First-principles data

Task: estimate the self-consistent phonons (a learned potential corrected by r2SCAN, on DFT's structure as the potential relaxed it when warm) result for cubic Mg₃ZnN (Pm-3m) (temperature: 300).
Answer: SCPH phonon entropy S_ph(300 K) from an ML potential with an r²SCAN correction 127.5 J/(mol K), dynamical stabilization temperature (SCPH, r2SCAN-corrected potential) 0.0 K and σ^A (300 K, SCPH, r2SCAN-corrected MLIP, no zero-point motion) 0.22

Q: What does self-consistent phonons (a learned potential corrected by r2SCAN+rVV10, on DFT's structure as the potential relaxed it when warm) give for orthorhombic Mg₂CdS₃ (Cmc2₁) (temperature: 300)?
A: The SCPH phonon entropy S_ph(300 K) from an ML potential with an r²SCAN correction is 171.0 J/(mol K), the dynamical stabilization temperature (SCPH, r2SCAN-corrected potential) is 0.0 K and the σ^A (300 K, SCPH, r2SCAN-corrected MLIP, no zero-point motion) is 0.22.

Q: What does self-consistent phonons (a learned potential corrected by r2SCAN, on DFT's structure as the potential relaxed it when warm) give for A15 Ta₃Au (temperature: 300)?
A: The SCPH phonon entropy S_ph(300 K) from an ML potential with an r²SCAN correction is 167.6 J/(mol K), the dynamical stabilization temperature (SCPH, r2SCAN-corrected potential) is 0.0 K and the σ^A (300 K, SCPH, r2SCAN-corrected MLIP, no zero-point motion) is 0.18.

Task: estimate the self-consistent phonons (a learned potential corrected by r2SCAN, on DFT's structure as the potential relaxed it when warm) result for AgZn2GaSe4 (I-42m).
Answer: SCPH phonon entropy S_ph(300 K) from an ML potential with an r²SCAN correction 306.4 J/(mol K), vibrational free energy at 300 K from SCPH with an r2SCAN-corrected potential -37.6 meV per atom, volume at 300 K from SCPH with an r2SCAN-corrected machine-learned potential 23.95 Å3/atom and anharmonicity score σ^A at 300 K from SCPH using an r2SCAN-corrected MLIP 0.266

Task: estimate the self-consistent phonons (a learned potential corrected by r2SCAN, on DFT's structure as the potential relaxed it when warm) result for TaS (P-6m2) (temperature: 300).
Answer: SCPH phonon entropy S_ph(300 K) from an ML potential with an r²SCAN correction 58.2 J/(mol K), dynamical stabilization temperature (SCPH, r2SCAN-corrected potential) 0.0 K and σ^A (300 K, SCPH, r2SCAN-corrected MLIP, no zero-point motion) 0.20

Q: What does self-consistent phonons (a learned potential corrected by r2SCAN, on DFT's structure as the potential relaxed it when warm) give for monoclinic AgGaSeS (Cc)?
A: The SCPH phonon entropy S_ph(300 K) from an ML potential with an r²SCAN correction is 149.6 J/(mol K), the vibrational free energy at 300 K from SCPH with an r2SCAN-corrected potential is -33.8 meV per atom, the volume at 300 K from SCPH with an r2SCAN-corrected machine-learned potential is 23.28 Å3/atom and the anharmonicity score σ^A at 300 K from SCPH using an r2SCAN-corrected MLIP is 0.277.

Task: estimate the self-consistent phonons (a learned potential corrected by r2SCAN, on DFT's structure as the potential relaxed it when warm) result for tetragonal Ba₂TaO₄ (I4/mmm) (temperature: 300).
Answer: SCPH phonon entropy S_ph(300 K) from an ML potential with an r²SCAN correction 185.5 J/(mol K), dynamical stabilization temperature (SCPH, r2SCAN-corrected potential) 0.0 K and σ^A (300 K, SCPH, r2SCAN-corrected MLIP, no zero-point motion) 0.21

Task: estimate the self-consistent phonons (a learned potential corrected by r2SCAN+rVV10, on DFT's structure as the potential relaxed it when warm) result for BaCu2S2 (I4/mmm) (temperature: 300).
Answer: SCPH phonon entropy S_ph(300 K) from an ML potential with an r²SCAN correction 187.0 J/(mol K), dynamical stabilization temperature (SCPH, r2SCAN-corrected potential) 0.0 K and σ^A (300 K, SCPH, r2SCAN-corrected MLIP, no zero-point motion) 0.40